crystal & space group & system & functional & result \\
\hline
Y2AgAu & Fm-3m & - & r²SCAN & Y–Ag nearest-neighbor distance 3.12 Å; Y–Au nearest-neighbor distance 3.12 Å \\
Y$_{10}$Bi$_3$Sb$_3$ (yttrium bismuth antimonide) & P-62m, No. 189 & - & r2SCAN+rVV10 & zz component of the Bi electric-field-gradient tensor in its principal axis system 16.3 ×10²¹ V/m²; η of the EFG at Bi 0.21; magnitude of C$_Q$(Bi) 166 MHz; Bi NQR frequency ν$_{NQR}$ (highest line) 27.6 MHz; zz component of the Sb electric-field-gradient tensor in its principal axis system 6.92 ×10²¹ V/m²; η of the EFG at Sb 0.28 \\
Mg$_4$RhPd$_2$Ag intermetallic & R-3m, No. 166 & - & PBEsol+DMFT & maximum PM-phase persistent d-shell moment 0.052 μB; max. d-shell μ$_{inst}$ 0.870 μB; quasi-particle mass in units of the bare band mass 1.021 \\
NiPt$_3$Ge$_4$Te$_4$ (11-20) surface & R3, No. 146 & non-spin-polarized & r2SCAN+rVV10 & surface formation energy 1.22 J/m² \\